First-principles data

[r²SCAN] In (Fmmm, #69): volume-specific absorption cross-section σ_abs/V of a small sphere in H₂O (400–700 nm) = 5.3 μm²/μm³, volume-specific absorption cross-section σ_abs/V of a small sphere in H₂O (700–1350 nm) = 1.1 μm²/μm³
[r2SCAN+rVV10 with HSE06 band edges] Cmcm TiSi2(001) on Pn-3m Ag2O(110) (remark: this method failed a lab check: a barrier's change between two metals on one substrate): Ec − EF at the interface = 0.08 eV, EF − Ev at the interface = 0.95 eV
[r2SCAN+rVV10] K₂Ag₂PuSe₄ (C2/m, #12): band center ε_5f − E_VBM of occupied Pu states = -1.42 eV, Se 4p electron count per atom (filled states) = 4.7, band center ε_4p − E_VBM of occupied Se states = -2.24 eV
[r²SCAN] AlB2-type MnB₂ (P6/mmm, #191), absolute temperature 600 K: 50% thermal conductivity accumulation frequency = 143 cm⁻¹, 90% thermal conductivity accumulation frequency = 552 cm⁻¹
[r²SCAN] HoPt₂Si (Pnma, #62): principal component of the electric field gradient at the silicon site = 1.70 ×10²¹ V/m²
[r2SCAN+rVV10] Sc₂SnTe₄ (C2/m, #12): ratio of bulk to shear moduli (K/G) = 1.87, longitudinal sound velocity vL = 3.55 km/s, shear wave velocity = 1.98 km/s, mean sound velocity vm = 2.21 km/s, Debye temp. = 207 K, minimum lattice contribution to the thermal conductivity = 0.42 W/(m K)
[r²SCAN] La₂MgIn₂ (P4/mbm, #127): magnetic moment = 0.11 μB per atom
[PBEsol] EuNi4Sb2 (I4/mcm): VRH Poisson's ratio = 0.372, longitudinal sound speed in the polycrystalline material = 4.398 km/s, shear sound speed (polycrystalline) = 1.984 km/s, Debye temperature from elastic constants = 263.9 K
[PET-MAD-S 1.6 (machine-learned potential)] InAl₃AsSb₃ (P3m1, #156): Voigt–Reuss–Hill shear modulus = 26.49 GPa, VRH-averaged elastic modulus E = 68.03 GPa, elastic tensor component C11 = 89.22 GPa, elastic tensor component C12 = 36.10 GPa, elastic tensor component C13 = 28.35 GPa, elastic tensor component C33 = 109.3 GPa
[strained cells' levels (r2SCAN, without spin-orbit coupling)] CdAsP (Pna2₁, #33), temperature: 300, bands: hse06, carriers: holes, doping: 19: hole deformation potential = 1.2 eV
[r²SCAN] SrCu(TeO₃)₂ (C2/c, #15): average second-order on-site IFC of Sr atoms = 84 N/m, average second-order on-site IFC of Cu atoms = 228 N/m, average second-order on-site IFC of Te atoms = 516 N/m, average second-order on-site IFC of O atoms = 207 N/m
[rVV10] AgC₂SeSO₆F₆ (P1, #1): density of electronic states g(E) within roughly 0.4 eV on either side of the Fermi level = 0.159 states/eV per atom, Voigt–Reuss–Hill shear modulus = 6.08 GPa, VRH-averaged elastic modulus E = 16.01 GPa, highest Γ-point phonon frequency of the simulation cell = 1176 cm⁻¹, AgC₂S₂O₆F₆–AgC₂Se₂O₆F₆ mixing energy (P-1 endmembers as reference) = -0.595 meV per atom, VRH Poisson's ratio = 0.316
[HSE06 + spin-orbit coupling] TaPtAl (F-43m): undoped electrical conductivity over relaxation time at 600 K = 0.00030 ×10¹⁸ per Ω m s, undoped electrical conductivity over relaxation time at 900 K = 0.018 ×10¹⁸ per Ω m s
[r2SCAN+U] MnWO₃ (R-3, #148): formation energy = -1.93 eV per atom
[r²SCAN] Ca2Pd3Sn (R-3m): width of the hyperbolic frequency range = 0.00 eV, mean interband ε″ (800–2500 nm) = 43
[r2SCAN + spin-orbit coupling] Cu₂GaBSe₄ (I-4, #82): undoped electrical conductivity over relaxation time at 900 K = 0.0026 ×10¹⁸ per Ω m s
[r2SCAN+rVV10] W₂Mo₂SeTe₇ (Cm, #8): formation energy = -0.24 eV per atom
[r²SCAN] Ni2CuZn3 (P4/mmm): Ni-3d N(EF) per eV per Ni atom = 0.47, Cu-3d N(EF) per eV per Cu atom = 0.077, Zn-3d N(EF) per eV per Zn atom = 0.009
[WC] Sc₂TiZnN (P2/m, #10), substitutional Al on the Zn site (Al(Zn)), 1 out of 6 (remark: doubtful: it includes the strain energy of another functional's geometry): substitutional energy = -0.55 eV
[r2SCAN+U] K₂CuUCl₈ (P2/m, #10): formation energy = -1.77 eV per atom
[HSE06] ZnInPS (R3m), In on Zn's site (remark: further charges may be stable): trap level Et − Ev (1+/1-) = 1.67 eV, trap depth Ec − Et (1+/1-) = 0.02 eV
[PBEsol] Ni₄PdPt₃ (I4/mmm, #139): density of electronic states g(E) within roughly 0.2 eV on either side of the Fermi level = 1.558 states/eV per atom, spin polarization ratio near the Fermi energy = -51.15 %, Voigt–Reuss–Hill shear modulus = 100.2 GPa, VRH-averaged elastic modulus E = 264.1 GPa, elastic tensor component C11 = 394.5 GPa, elastic tensor component C12 = 150.8 GPa
[r²SCAN] Sr₃Cu₂Si₃ (Cmcm, #63): real part of the dielectric function at 633 nm = 2.8, ε2 at 633 nm = 14
[r²SCAN] LaMg₃In₄ (P4/mmm, #123): real part of the dielectric function at 633 nm = -20, ε2 at 633 nm = 21
[r2SCAN with HSE06 band edges] LaB3O6 (C2/c), C on O's site, site 8f at 0.1 0.31 0.99: zero-phonon line energy E_ZPL for capture of a hole by the defect with charge -2 = 4.06 eV, structural relaxation energy after a defect of charge -2 captures a hole = 1.09 eV, average phonon energy ⟨ħω⟩ for hole trapping at a defect of charge -2 = 112 meV, lower bound to the Huang-Rhys S factor for hole capture at a centre in charge state -2 = 9.7, classical nonradiative hole-trapping barrier (defect charge -2 before capture) = 2.01 eV, PL band maximum ħω_max for radiative capture of a VBM hole in charge state -2 = 2.96 eV
[r2SCAN+rVV10] C14H11NO2 (P-1): ratio of bulk to shear moduli (K/G) = 2.12, longitudinal sound velocity vL = 3.90 km/s, shear wave velocity = 2.10 km/s, mean sound velocity vm = 2.34 km/s, Debye temp. = 339 K, minimum lattice contribution to the thermal conductivity = 1.1 W/(m K)
[r2SCAN+rVV10 with HSE06 band edges] Fe(110)/monolayer MoS₂ contact (remark: this method failed a lab check: a barrier's change between two contacts, against spectra): Ec − EF at the interface = 0.751 eV, EF − Ev at the interface = 1.33 eV
[r²SCAN] Mg₂Al (P2₁/m, #11): smallest separation between any aluminum atom and another atom = 2.754 Å
[r2SCAN+rVV10] Sn₂Te₃ (P-3m1, #164): volume per atom = 31.9 A^3/atom
[HSE06] Ca₂YbAsCl₃ (P4/mmm, #123): computed smallest direct band-gap energy Eg,dir = 1.80 eV, bandgap calculated with spin–orbit coupling (SOC) = 1.39 eV, computed minimum direct band gap with spin-orbit coupling = 1.39 eV
[r²SCAN] Ag₂FeSn₃Se₈ (R-3m, #166): C11 = 99.8 GPa, C12 = 50.2 GPa, C13 = 37.2 GPa, C33 = 87.2 GPa, C44 = 16.1 GPa, C14 = 8.4 GPa
[r²SCAN] Hf₂Rh₅P (Pbam, #55): nearest-neighbour Rh–P distance = 2.46 Å, nearest-neighbour Hf–Rh distance = 2.65 Å